Calculated properties

AgTe$_7$ (C2) | r²SCAN+rVV10 | magnetic moment per formula unit: 0.00 μB
Cu2CTe3 (P-3m1) | r²SCAN+rVV10 | magnetic moment: 0.00 μB/formula unit
FeCo$_5$ (P$\bar{6}$2m) | r2SCAN | total magnetic moment per formula unit: 11.54 μB
Ag$_3$Fe(AsO$_4$)$_2$ (C2/m) | r²SCAN+U | magnetic moment: 0.00 μB per formula unit